Simulation summary

compound  symmetry  functional  remark  formation energy [eV per atom]
W₃Zn₂Rb₂O₁₂  #146  DFT-r2SCAN  -  -2.2
GaTaN₂  #156  DFT (LDA)  doubtful: it includes the strain energy of another functional's geometry  -0.7